Computed values

| Compound | Space group | Theory | Result |
|---|---|---|---|
| Sb3AsTe2 | C2/c | r2SCAN+rVV10 | unit cell volume 685.2 Å³; number of atoms in the cell 24 |
| TaMo4 | C2/m | DFT-PBEsol | unit cell volume (Z = 2) 156.9 Å³; volume per atom 15.69 Å³ |
| CCsNO | R3m | DFT-PBEsol | cell volume V (hexagonal axes, Z = 3) 316.2 Å³ |
| lead zirconate | I4/mcm | DFT-PBEsol | cell volume V 279.0 Å³; number of atoms in the cell 20; volume per atom 13.95 Å³ |
| β-IrSn4 | - | DFT-r2SCAN | volume of the unit cell 928.0 Å³; number of atoms in the cell 40; volume per atom 23.20 Å³ |
| cubic Laves phase Fe2Hf | - | DFT-PBE | volume of the conventional unit cell 341.5 Å³; number of atoms in the cell 24; volume per atom 14.23 Å³ |
| AlV4Mo5 | P4/mmm | PET-OMAD-S (machine-learned potential) | unit cell volume 142.0 Å³; number of formula units Z 1; volume per atom 14.20 Å³ |
| BaCuZn2 | Cmcm | PET-OMat-S (machine-learned potential) | conventional cell volume 372.9 Å³; number of formula units Z 4 |
| AgCuIn2Se4 | I-42m | DFT-r2SCAN | conventional cell volume 419.3 Å³; number of formula units Z 2 |
| antimony | R-3m | PBE+D3(BJ) | volume of the conventional unit cell (hexagonal axes, 3 atoms) 85.32 Å³; volume per atom 28.44 Å³ |
| MnRuV6 | P4/mmm | DFT-r2SCAN | conventional cell volume 102.1 Å³; number of formula units Z 1 |
| Pd2SrZn2 | I4/mmm | DFT-r2SCAN | volume of the conventional unit cell (Z = 4) 394.0 Å³; volume per atom 19.70 Å³ |